compound	space group	functional	remark	result
Ca4DyO5	P6_3/mmc	r²SCAN	-	unit cell volume 276.4 Å³; number of atoms in the cell 20
C7H3F2As	P2_1/m	r²SCAN+D3(BJ)	-	conventional cell volume 345.6 Å³; number of atoms in the cell 26
Mg2Zr2Cd	I4/mmm	r²SCAN	-	cell volume V (Z = 2) 218.8 Å³
BaSrZnAl	R3m	r²SCAN	-	unit cell volume (hexagonal axes) 462.5 Å³; number of formula units Z 3
La3Bi5O8I8	P4mm	r²SCAN+rVV10	-	cell volume 605.3 Å³; number of formula units Z 1
LiMgP	P4/nmm	GGA-PBEsol	-	cell volume 94.08 Å³; number of formula units Z 2
Nb3WPt4Si4	Pm	GGA-PBEsol	-	unit-cell volume 178.4 Å³; number of atoms in the cell 12
ZnHg2TeSe2	Cmc2_1	r²SCAN	-	volume of the conventional unit cell (24 atoms) 697.4 Å³
SnS2	I-42d	MACE-MPA-0 (machine-learned potential)	-	conventional cell volume (12 atoms) 356.8 Å³
BaBi2	P21/m	GGA-PBEsol	-	volume of the unit cell (Z = 2) 215.4 Å³; volume per atom 35.90 Å³
NbAuAl	P-6m2	r²SCAN	-	unit cell volume (Z = 1) 50.59 Å³
BaRuAs	P4/nmm	optB88-vdW	-	volume of the unit cell 172.1 Å³; number of formula units Z 2
Sn3O4	Pbam	r²SCAN	-	unit cell volume 231.6 Å³; number of atoms in the cell 14
NbC	P-6m2	HSE	-	volume of the unit cell (2 atoms) 22.79 Å³
TaTe2	P63/mmc	r²SCAN+rVV10	-	cell volume V 163.6 Å³; number of atoms in the cell 6
Cs2Tl5SbF10	P4mm	r²SCAN+rVV10	-	volume of the conventional unit cell 394.2 Å³; number of atoms in the cell 18
SrNi2AuIn3	Pmmn	GGA-PBE	-	volume of the conventional unit cell (Z = 2) 300.3 Å³
CsCu2S2	I4/mcm	r²SCAN+rVV10	-	cell volume (20 atoms) 529.0 Å³
Ga4Al4TeSe7	P3m1	optPBE-vdW	-	conventional cell volume 429.6 Å³; number of atoms in the cell 16
FrTlMnF5	Pmmm	r²SCAN	-	unit cell volume (8 atoms) 165.7 Å³
NdCu6In6	Immm	r²SCAN	-	cell volume V (26 atoms) 460.5 Å³; volume per atom 17.71 Å³
MgV2Cl6	C2/m	r²SCAN+U+rVV10	-	unit-cell volume 391.0 Å³; number of formula units Z 2
Cu2GaBTe4	I-4	rev-vdW-DF2	-	unit cell volume 406.5 Å³; number of atoms in the cell 16
MnPd4Pt	C2/m	r²SCAN+rVV10	not the ground state	volume of the conventional unit cell (12 atoms) 177.0 Å³; volume per atom 14.75 Å³
KClF2	R-3m	HSE	doubtful: the cell's symmetry or starting geometry may have kept it from a lower structure	cell volume (hexagonal axes, 12 atoms) 281.2 Å³; volume per atom 23.43 Å³
AlV4S8	F-43m	PBE0	-	unit-cell volume 956.8 Å³; number of atoms in the cell 52
wurtzite CdSe	P63mc	HSE	-	volume of the conventional unit cell 116.0 Å³; number of formula units Z 2
LiScTe2	R-3m	LDA	-	volume of the unit cell (hexagonal axes, 12 atoms) 288.2 Å³
TlMgF3 fluoroperovskite	-	r²SCAN	-	cell volume V (5 atoms) 67.95 Å³; volume per atom 13.59 Å³
HfTaFe4	F-43m	r²SCAN	-	conventional cell volume 333.8 Å³; number of atoms in the cell 24
B3NPAs	P3m1	SevenNet-l3i5 (machine-learned potential)	-	volume of the conventional unit cell 126.7 Å³; number of formula units Z 2
PtAu8Zn2	C2/m	r²SCAN	-	unit-cell volume (22 atoms) 366.3 Å³; volume per atom 16.65 Å³